Computed values

r2SCAN meta-GGA gives VNbCSn (No. 187) an E_f of -0.45 eV/atom.

DFT-LDA predicts that Nb3Pd (Pm-3n) has an E_f of -0.17 eV/atom.

r2SCAN meta-GGA predicts that MgPdTe (No. 5) has an E_f of -0.70 eV/atom.

DFT (PBEsol) predicts that La2CF2 (P-3m1) has an E_f of -2.28 eV/atom.

r2SCAN meta-GGA gives La2PtAl3 (No. 194) an E_f of -0.80 eV/atom.

r2SCAN+rVV10 predicts that LiSn2SbTe4 (No. 10) has an E_f of -0.38 eV/atom.

rev-vdW-DF2 predicts that NaBeB4 (No. 63) has an E_f of 0.10 eV/atom.

r2SCAN meta-GGA predicts that AlCr5Se8 (F-43m) has an E_f of -0.86 eV/atom.